Computed values

| Formula | Space group | System | Theory | Remark | Result |
|---|---|---|---|---|---|
| Sr3In4Sn4 | Immm | - | r2SCAN | - | energy above hull 60 meV/atom; cohesive energy 3.01 eV/atom; states at Fermi level 0.36 per eV per atom; unenhanced Sommerfeld coefficient 9.2 mJ/(mol K²); density 5.84 g/cm³; formation energy with spin-orbit coupling -0.464 eV/atom |
| amorphous Si52Mg37Al11 oxide | - | - | r2SCAN+rVV10 | a learned potential made the glass | vibrational entropy at 300 K 1.76 k_B per atom; zero-point energy 93.7 meV/atom |
| Ba2Pt2Al | R-3m | - | r2SCAN+rVV10 | - | energy above hull 61 meV/atom; cohesive energy 4.90 eV/atom; states at Fermi level 0.55 per eV per atom; unenhanced Sommerfeld coefficient 6.45 mJ/(mol K²); density 7.25 g/cm³; formation energy with spin-orbit coupling -0.783 eV/atom |
| Y5Pd2Ga4 | Pbam | - | r2SCAN | - | energy above hull 68 meV/atom; cohesive energy 4.42 eV/atom; states at Fermi level 0.56 per eV per atom; unenhanced Sommerfeld coefficient 14.4 mJ/(mol K²); density 6.42 g/cm³ |
| CuAgGa | P4/nmm | - | r2SCAN | - | energy above hull 68 meV/atom; cohesive energy 3.21 eV/atom; states at Fermi level 0.23 per eV per atom; unenhanced Sommerfeld coefficient 1.65 mJ/(mol K²); density 9.09 g/cm³ |
| Ba2Cu2Ga | Immm | - | r2SCAN | - | energy above hull 54 meV/atom; cohesive energy 3.11 eV/atom; states at Fermi level 0.78 per eV per atom; unenhanced Sommerfeld coefficient 9.20 mJ/(mol K²); density 5.69 g/cm³ |
| Ag2CuF4 | Cmmm | - | r2SCAN | - | energy above hull 113 meV/atom; cohesive energy 3.23 eV/atom; states at Fermi level 0.30 per eV per atom; unenhanced Sommerfeld coefficient 4.90 mJ/(mol K²); density 6.35 g/cm³ |
| FeCo7Ni4 | P-1 | - | r2SCAN | - | energy above hull 46 meV/atom; cohesive energy 4.71 eV/atom; states at Fermi level 0.71 per eV per atom; unenhanced Sommerfeld coefficient 20.0 mJ/(mol K²); density 8.93 g/cm³ |
| La2IrPd3Ge4 | P4mm | - | r2SCAN | - | energy above hull 4 meV/atom; cohesive energy 5.16 eV/atom; states at Fermi level 0.55 per eV per atom; unenhanced Sommerfeld coefficient 13.0 mJ/(mol K²); density 9.28 g/cm³; formation energy with spin-orbit coupling -0.881 eV/atom |
| La3Si3Cl2 | C2/m | - | r2SCAN+rVV10 | - | energy above hull 0.0 meV/atom; cohesive energy 5.26 eV/atom; states at Fermi level 0.29 per eV per atom; unenhanced Sommerfeld coefficient 5.36 mJ/(mol K²); density 4.70 g/cm³ |
| Sc2MoAl3 | R-3m | - | PBEsol+DMFT | - | electronic heat capacity coefficient γ 13.212 mJ/(mol K²) |
| Ni2CuSn4 | R-3m | (0001) surface, 8.6 Å film | PBEsol+DMFT | - | electronic heat capacity coefficient γ 12.831 mJ/(mol K²) |